When Sc2Pt12Ge7 (space group P-6) is calculated with r2SCAN meta-GGA, the electrons per atom (filled shells, Ge 4p) is 2.9 and the band centre from the Fermi level (filled shells, Ge 4p) is -4.91 eV.

When Sr$_{2}$ZnSbP (space group Cmc2$_{1}$) is calculated with r²SCAN with spin–orbit coupling (remark: The undoped crystal's own electrons and holes change the coefficient by 10 μV/K or more up to 10¹⁸ per cm³ at 600 K and up to 10¹⁹ at 900 K, and the second set's often at heavier doping and lower temperature too. Those values hang on the gap, and on giving electrons and holes the same relaxation time. r2SCAN usually makes a gap too narrow. HSE06 gives these bands a gap of 0.62 eV), the undoped Seebeck coefficient (300 K) is 256 μV/K, the undoped Seebeck coefficient (600 K) is 136 μV/K and the undoped Seebeck coefficient (900 K) is 95 μV/K.

When LiEu$_{2}$H$_{4}$ (space group I4/mmm) is calculated with r2SCAN meta-GGA, the site moments (Eu) is 6.72 μB.

When F on O's site in HfTiO4 (space group P2/c) (site 4g at 0.24 0.08 0.59, in the growth that favours it most) is calculated with r²SCAN with HSE06 band edges (remark: further charges may be stable), the formation energy with Fermi level at valence band top (charge +1) is -3.54 eV and the formation energy with Fermi level at valence band top (charge 0) is 0.32 eV.

We ran RPBE on the (100) facet of antiperovskite Pr$_{3}$InN (space group Pm-3m) and found that its adsorption energy of H by RPBE is -0.66 eV, its adsorption energy of NH by RPBE is -1.54 eV and its adsorption energy of H less that of NH by RPBE is 0.89 eV.

When ZnInGaTe$_{2}$Se$_{2}$ (space group C2) is calculated with r²SCAN+rVV10, the band centre from the valence band top (filled shells, Ga 4s) is -7.14 eV, the electrons per atom (filled shells, Ga 4p) is 1.8, the electrons per atom (filled shells, Te 5s) is 1.7, the band centre from the valence band top (filled shells, Te 5s) is -10.78 eV, the electrons per atom (filled shells, Te 5p) is 4.4 and the band centre from the valence band top (filled shells, Te 5p) is -2.22 eV.

We ran r2SCAN meta-GGA on Cu2BeSnSe4 (space group I-4) and found that its volume is 21.5 Å³/atom.

When NbVAu (space group P-1) is calculated with r2SCAN meta-GGA, the mean Bader charge (Nb) is 0.38 e, the mean Bader charge (V) is 0.47 e and the mean Bader charge (Au) is -0.85 e.

When CrRh$_{6}$Cu (space group P4/mmm) is calculated with r2SCAN meta-GGA, the states at the Fermi level is 1.02 per eV per atom.

When Sr$_{2}$PdAuIn$_{4}$ (space group Amm2) is calculated with MACE-MPA-0 (machine-learned potential), the formation energy is -0.58 eV/atom.

When O vacancy in Pd(NO3)2 (space group P21/c) (site 4e at 0.33 0.19 0.96) is calculated with r²SCAN+rVV10 with HSE06 band edges, the zero phonon line (hole capture at charge -1) is 2.87 eV, the relaxation energy (hole capture at charge -1) is 0.27 eV, the mean phonon energy (hole capture at charge -1) is 78 meV, the lower bound on the Huang Rhys factor (hole capture at charge -1) is 3.5, the classical barrier to nonradiative capture (hole capture at charge -1) is 6.23 eV and the emission peak if radiative (hole capture at charge -1) is 2.60 eV.

We ran r²SCAN+rVV10 on the (11-4) surface of KNaCu6S4 (space group C2/m) and found that its surface energy is 0.59 J/m2.